First-principles data

When Sn<sub>3</sub>SeTe<sub>2</sub> (P-3m1) is calculated with GGA-PBEsol, the unit cell volume (Z = 1) is 176.5 Å³.
When Si<sub>4</sub>GeC<sub>3</sub> (P-43m) is calculated with GGA-PBE, the unit cell volume is 103.6 Å³, the number of formula units Z is 1 and the volume per atom is 12.95 Å³.
When MgCd<sub>2</sub>S<sub>3</sub> (Immm) is calculated with GGA-PBEsol, the unit cell volume is 228.6 Å³ and the number of formula units Z is 2.
We ran r²SCAN on Pt2Te (P63/mmc) and found that its unit cell volume is 117.4 Å³ and its number of formula units Z is 2.